DFT results

KH3Se2O8 (P2_1/c, no. 14) | r2SCAN | electric field gradient V_zz at K: -1.58 ×10²¹ V/m² | EFG asymmetry parameter η at the K site: 0.06 | abs(C_Q) for K: 2.30 MHz | highest-frequency K NQR line: 1.15 MHz
C6H12K2MnN8O16 (P-1, no. 2) | r²SCAN+U+rVV10 and HSE06 | static relative permittivity: 5.2
Y4N2STeSe (Cm, no. 8) | PBEsol | optical absorption threshold at 10 per micron: 2.420 eV | reflectance (589 nm): 28.50 % | real part of the complex refractive index at 589 nm: 3.280 | 589 nm extinction coefficient: 0.176 | real part of the complex refractive index at 193 nm: 2.028 | 193 nm extinction coefficient: 1.883
1T-HfS2 (P-3m1), W on Hf's site | r²SCAN+rVV10 with HSE06 band edges | luminescence band width at 300 K for capture of an electron by the defect with charge +1: 0.36 eV
Y2C(10-14) grown on CaTiO3(001) | r²SCAN+rVV10 | shortest interatomic distance across the interface: 2.14 Å | interface dipole Δ: -0.75 eV
ZrZnSi (zirconium zinc silicide) (P-6m2, no. 187) | r2SCAN | interband contribution to ε_2 at 3 eV: 19 | interband contribution to ε_2 at 5 eV: 14
Yb-Pd-Al compound YbPdAl (Pnma, no. 62) | r2SCAN | heat of formation: -0.85 eV/atom
CuFeS4 (P2/m) | r2SCAN | on-site magnetic moment m_Cu: 0.05 μ_B | on-site magnetic moment m_Fe: 0.19 μ_B
Bi8Te9 (R-3m) | r²SCAN with spin–orbit coupling (remark: The undoped crystal's own electrons and holes change the coefficient by 10 μV/K or more up to 10²⁰ per cm³ at 300 K, up to 10²⁰ at 600 K and up to 10²⁰ at 900 K, and the second set's often at heavier doping and lower temperature too. Those values, of which some even have their sign reversed, hang on the overlap, and on giving electrons and holes the same relaxation time. r2SCAN can close a real gap. HSE06 gives these bands no gap) | intrinsic a-axis conductivity normalised by the relaxation time τ at 300 K: 13 ×10¹⁸ per Ω m s | intrinsic a-axis conductivity normalised by the relaxation time τ at 600 K: 16 ×10¹⁸ per Ω m s | intrinsic a-axis conductivity normalised by the relaxation time τ at 900 K: 18 ×10¹⁸ per Ω m s
Pd-Pt-Bi compound PdPt2Bi2 (R-3m, no. 166), biaxially strained by -1% in the (0001) plane | SevenNet-0 (machine-learned potential) | total energy per atom referenced to zero strain: 1.554 meV/atom | mean in-plane stress (negative in compression): -1.150 GPa
ScLi4SbO6 (C2, no. 5) | HSE06 | calculated minimum direct energy gap: 5.73 eV | calculated band gap in the presence of spin-orbit coupling: 5.56 eV | calculated smallest same-k valence-to-conduction gap with SOC: 5.73 eV
Ca2GaSi3 (calcium gallium silicide) (Fmmm, no. 69) | r2SCAN | DOS(E_F): 0.43 per eV per atom